DFT results

crystal; space group; functional; remark; result
Nb3MoAl2B2; P3m1; PET-OMat-S (machine-learned potential); -; unit cell volume (Z = 1) 120.2 Å³
ordered Al0.5In0.5Sb0.75As0.25; Cmm2; DFT (PBEsol); -; "unit cell volume 482.1 Å³; number of atoms in the cell 16"
In2GaAlP4; Pm; PET-OMAD-S (machine-learned potential); -; "unit cell volume 182.3 Å³; number of formula units Z 1"
ordered Sn0.5Si0.5O2; I41/amd; PET-OMAD-S (machine-learned potential); -; "unit cell volume (24 atoms) 256.1 Å³; volume per atom 10.67 Å³"
C13H13NO2S; P-1; r2SCAN+rVV10; -; "unit cell volume (60 atoms) 574.2 Å³; volume per atom 9.570 Å³"
tetragonal PbTiO3; -; MACE-MPA-0 (machine-learned potential); doubtful: it relaxed to a cell whose proportions differ from the given one's by over 8%; "unit cell volume 72.17 Å³; number of atoms in the cell 5"
YMg2Tl; P4/mmm; r2SCAN meta-GGA; -; "unit cell volume 98.00 Å³; number of atoms in the cell 4"
BC8 Si; -; DFT (PBE); -; "unit cell volume 295.4 Å³; number of atoms in the cell 16; volume per atom 18.46 Å³"
Ge3C; P-6m2; DFT (PBEsol); -; "unit cell volume (8 atoms) 138.9 Å³; volume per atom 17.37 Å³"
ordered In0.25Ga0.75P0.25Sb0.75; P3m1; r2SCAN meta-GGA; -; unit cell volume (8 atoms) 225.2 Å³
ZrSi2; P21/m; DFT (PBEsol); -; "unit cell volume 97.86 Å³; number of atoms in the cell 6"
TiNbCN; P3m1; PET-OMat-S (machine-learned potential); -; unit cell volume (Z = 1) 43.59 Å³